When Na2Li4CoO4 in P4_2/nmc, no. 137 is calculated with r²SCAN, the conventional cell volume is 235.0 Å³ and the number of atoms in the cell is 22. We ran PET-OMAD-S (machine-learned potential) on In3Ga2BN6 in P3m1 and found that its unit-cell volume is 150.2 Å³, its number of atoms in the cell is 12 and its volume per atom is 12.52 Å³. When Hf3AuAl3Si2 in P-62m, no. 189 is calculated with SCAN+rVV10, the volume of the unit cell is 148.9 Å³ and the number of formula units Z is 1. When PrCoSb2 in P4/nmm, no. 129 is calculated with r²SCAN, the cell volume (Z = 2) is 192.6 Å³.